DFT results

Al₀.₁₂₅Ga₀.₈₇₅As₀.₃₇₅Sb₀.₆₂₅/Ge₀.₉₃₇₅Sn₀.₀₆₂₅ on a (110) ZnS₀.₄Te₀.₆ substrate was studied in HSE06 + SOC, where its hole barrier from the first layer into the second equals -0.147 eV, its calculated first layer's gap equals 0.822 eV and its calculated second layer's gap equals 0.114 eV.
Ca₀.₅Pb₀.₅Zr₀.₇₅Sn₀.₂₅O₃/BaZrO₃ on a (001) BaSnO₃ substrate was studied in a dielectric-dependent hybrid + SOC, where its hole barrier from the first layer into the second equals 1.21 eV, its calculated first layer's gap equals 4.45 eV and its calculated second layer's gap equals 5.26 eV.
GaSb/AlAs₀.₂₅Sb₀.₇₅ on a (001) GaSb substrate was studied in HSE06 + SOC, where its hole barrier from the first layer into the second equals 0.542 eV, its calculated first layer's gap equals 0.589 eV and its calculated second layer's gap equals 1.38 eV.
Within a dielectric-dependent hybrid + SOC, YScO₃/PbZr₀.₅Ti₀.₅O₃ on a (001) YScO₃ substrate is found to have a hole barrier from the first layer into the second of -0.900 eV, a calculated first layer's gap of 6.718 eV and a calculated second layer's gap of 3.071 eV.
β-Al₀.₂₅In₀.₂₅Ga₁.₅O₃/β-Ga₂O₃ on a (2̄01) β-Al₀.₂₅Ga₁.₇₅O₃ substrate was studied in a dielectric-dependent hybrid + SOC (remark: this method failed a lab check: barrier for holes), where its hole barrier from the first layer into the second equals 0.125 eV.
Within a dielectric-dependent hybrid + SOC, KTaO3/PbSn0.5Ti0.5O3 on PbSn0.5Ti0.5O3(001) is found to have a hole barrier from the first layer into the second of -0.862 eV, a calculated first layer's gap of 3.742 eV and a calculated second layer's gap of 3.298 eV.
Within a dielectric-dependent hybrid + SOC, LaScO3/Ba0.5Pb0.5TiO3 on LaScO3(001) is found to have a hole barrier from the first layer into the second of -0.737 eV, a calculated first layer's gap of 6.168 eV and a calculated second layer's gap of 2.646 eV.
β-AlIn0.25Ga0.75O3/β-Ga2O3 on β-AlIn0.25Ga0.75O3(010) was studied in a dielectric-dependent hybrid + SOC (remark: this method failed a lab check: barrier for holes), where its hole barrier from the first layer into the second equals -0.0606 eV.